Simulation summary

Within DFT (PBE), ordered Al0.75Ga0.25P0.5As0.5 [Fmm2] is found to have a unit cell volume (32 atoms) of 710.2 Å³.

Within r²SCAN+D4, C15 ScIr2 is found to have a unit cell volume (Z = 8) of 395.3 Å³ and a volume per atom of 16.47 Å³.

Within MACE-MPA-0 (machine-learned potential), SrMgPtGa2 [Imm2] is found to have a unit cell volume (10 atoms) of 219.6 Å³ and a volume per atom of 21.96 Å³.

Within PET-OMat-S (machine-learned potential), Ti2ZnSi [Pmmm] is found to have a unit cell volume of 59.89 Å³ and a number of formula units Z of 1.

Pd7Au2 [C2/m] was studied in optPBE-vdW, where its unit cell volume (Z = 2) equals 289.4 Å³.

MgRhGa [P-62m] was studied in DFT (PBEsol), where its unit cell volume (Z = 3) equals 144.4 Å³.

Within DFT (PBE), Cr3ZnN [Pm-3m] (remark: doubtful: a missing or small moment may come from starting with too little spin, or none) is found to have a unit cell volume of 55.44 Å³ and a number of formula units Z of 1.

Within DFT (PBEsol), Li3AlGa2O6 [C2/m] is found to have a unit cell volume of 206.3 Å³ and a number of formula units Z of 2.

PtSbTe [P2_13] was studied in PET-OMAD-S (machine-learned potential), where its unit cell volume (Z = 4) equals 280.9 Å³.

Within r²SCAN+D4, BS [P-62c] is found to have a unit cell volume (Z = 28) of 795.8 Å³ and a volume per atom of 14.21 Å³.

SeCl4 [C2/c] was studied in optB88-vdW, where its unit cell volume (Z = 16) equals 2126 Å³.

Within DFT (PBEsol), LaSi2Sb [P4/mmm] is found to have a unit cell volume of 86.87 Å³ and a number of formula units Z of 1.